Simulation summary

[r²SCAN] SrSi2B2O8 (Pnma), at 300 K: lattice thermal conductivity κL in the a direction = 5.3 W m-1 K-1, κ_lat (b axis) = 5.8 W m-1 K-1, κL,c = 5.1 W m-1 K-1
[PBEsol] Sc7V2Te2 (Imm2): density of states within about 0.4 eV of the Fermi energy = 1.134 states/eV per atom, spin polarization P close to the Fermi level = -16.42 %, maximum spin magnetic moment on a single atom = 1.817 μ_B
[r²SCAN] RuO2 (C2/m), (001) surface, 10.8 Å film: calculated band gap = 0.0 eV [experiment: bulk RuO2 (phase not stated): band gap = 0 eV (metallic, no gap)]
[r²SCAN+rVV10] Tl2PaSb2S6 (C2/m): ΔE_hull = 77 meV/atom, cohesive energy = 4.00 eV atom⁻¹, density ρ = 5.77 g/cm3, formation energy with SOC = -0.731 eV atom⁻¹
[r²SCAN] Sr2Zn4AlInSi2 (C2): wavenumber of the lowest-lying optical phonon at the Brillouin zone centre (negative if imaginary) = 85.92 cm^-1
[r²SCAN] HfTi3N2 (Amm2): ε′(633 nm) = 4.8, ε2 at 633 nm = 18
[r²SCAN] EuNbF6 (R-3m): magnetisation μ0M = 0.56 T
[r²SCAN] Sr5CaMg6 (Immm): unscreened Drude plasma energy = 4.16 eV, minimum unscreened plasma energy over polarizations = 3.93 eV, position of the lowest plasmon resonance = 9.31 eV, plasmonic quality factor −ε1/ε2 at 633 nm = 0.39, fraction of incident sunlight absorbed by an opaque specimen = 34 %, VLT (10 nm film) = 38 %
[r²SCAN+U] Na2PuBr2Cl4 (C2/m): formation energy = -1.9 eV atom⁻¹
[MACE-MPA-0 (machine-learned potential)] La4CuO7 (C2/m), ε_[100] = -1.6%, uniaxial: strain-induced change in total energy = 1.527 meV/atom, uniaxial stress (tension positive) = -1.970 GPa
[PBEsol] Cu2Ga2Se3S (C2) (remark: without LO-TO splitting): highest optical phonon frequency at Γ = 322 cm^-1
[r²SCAN] La2NiRhSi4 (Amm2): single-crystal elastic constant C11 = 181 GPa, single-crystal elastic constant C12 = 71.7 GPa, single-crystal elastic constant C13 = 87.1 GPa, single-crystal elastic constant C22 = 174 GPa, single-crystal elastic constant C23 = 75.7 GPa, single-crystal elastic constant C33 = 181 GPa
[r²SCAN+U+rVV10] CoMn2O6 (C2/m), temp. 600 K: lattice thermal conductivity = 46 W m-1 K-1, κ_lat without phonon-isotope scattering = 46 W m-1 K-1, lattice thermal conductivity κL for 100 nm grains = 31 W m-1 K-1, lattice contribution to the thermal diffusivity = 13 mm²/s, heat capacity at constant volume (Cv) = 3.62 MJ/(m³ K), mode-heat-capacity-weighted average anharmonic linewidth as a percentage of frequency = 0.80
[HSE06+SOC] InP5 (Pmc21): intrinsic conductivity per unit relaxation time (σ/τ) at T = 600 K = 0.0011 ×10¹⁸ per Ω m s, intrinsic conductivity per unit relaxation time (σ/τ) at T = 900 K = 0.036 ×10¹⁸ per Ω m s
[r²SCAN] CaLaTi2O6 (Pmn21), (010) surface, terminated by 2 O over Ca: mean tensile surface stress (τ11 + τ22)/2 = 0.4 N/m
[r²SCAN] VRhZn (P4/nmm), (100) surface, terminated by half a plane of VRhZn over VRhZn: workfunction = 4.2 eV
[r²SCAN+rVV10 with HSE06 band edges] cubic GaN(100)/cubic CaS(100) interface: VBO (GaN relative to CaS) = 0.36 eV, CBO (GaN relative to CaS) = -0.03 eV
[r²SCAN] FeGa2Se4 (P-42m), temp. 300 K: lattice thermal conductivity κL in the a direction = 12 W m-1 K-1, κ_lat (b axis) = 12 W m-1 K-1, κL,c = 9.4 W m-1 K-1
[r²SCAN] DyZn5 (P6/mmm): phonon energy at 50% accumulation of the 77 K electrical resistivity = 9.4 meV
[r²SCAN+rVV10] film of rhombohedral PdCoO2(01-12) on monoclinic HfO2(11-1) (remark: this method failed a lab check: work of separation): ideal work of separation = 1.75 J m-2
[r²SCAN] Sc5Te2 (Cmcm), (110) surface, terminated by Sc over Sc, Te, Sc and Sc: workfunction = 3.1 eV
[r²SCAN+SOC] WMnAs2 (Pmn21): orbital moment per Mn atom (M ∥ a) = 0.072 μ_B, local orbital moment on Mn for spin quantisation along the c axis = 0.059 μ_B
[r²SCAN+rVV10] EuSc2Te4 (P2/m): net spin moment = 1.0 μB/atom
[r²SCAN] HfSc2Mn3Ge3 (Amm2): net spin moment = 1.1 μB/atom
[r²SCAN+U+rVV10] NbMoBr6Cl4 (P1): ΔE_hull = 77 meV/atom, density ρ = 3.94 g/cm3
[r²SCAN] Y6Si2PSe3 (C2/m) (remark: metallic, and in good metals electrons carry most of the heat): ratio of bulk modulus to shear modulus = 1.47, longitudinal elastic wave velocity (vl) = 5.47 km/s, speed of sound (transverse waves) = 3.27 km/s, average sound speed v_avg = 3.62 km/s, Debye temperature TD = 371 K, minimum phonon thermal conductivity = 0.79 W m-1 K-1
[r²SCAN] SrAg2F8 (I422): ΔE_hull = 0.0 meV/atom, cohesive energy = 3.37 eV atom⁻¹, density ρ = 4.31 g/cm3
[PBEsol] Ag2InBS4 (I-4): electron band mass = 0.17 m_0
[r²SCAN with HSE06 band edges] NaAgZnF4 (Imma), silver monovacancy (remark: further charges may be stable): ZPL energy for electron capture by the 0 charge state = 1.99 eV, Franck-Condon shift dFC for capture of an electron by a center of charge 0 = 1.29 eV, average phonon energy for electron capture in charge state 0 = 50 meV, lower limit on the Huang–Rhys factor for electron capture by a center of charge 0 = 25.6, configuration-coordinate crossing-point barrier for electron capture by the 0 charge state = 0.10 eV, free-to-bound emission peak (radiative electron capture, initial q = 0) = 0.70 eV
[the study of adsorption in HSE06+D4 (starting from r²SCAN's structures)] Sc2GeP (Cmcm), (111) surface: HSE06-D4 Ead of O = -1.21 eV, HSE06-D4 Ead of S = -2.01 eV, difference in adsorption energies ΔE_ads(O) − ΔE_ads(S) from D4-corrected HSE06 = 0.803 eV
[r²SCAN] KCuZrSe3 (Cmcm), (011) surface, terminated by Cu over 2 Se: mean tensile surface stress (τ11 + τ22)/2 = 0.3 N/m
[r²SCAN] Eu2Au3Al4Si2 (Cmmm): principal EFG component Vzz at the Eu site = 5.03 ×10²¹ V/m², Eu quadrupolar coupling constant CQ (absolute value) = 110 MHz, highest zero-field quadrupole resonance frequency of the Eu nuclei = 32.9 MHz, principal EFG component Vzz at the Si site = 2.74 ×10²¹ V/m²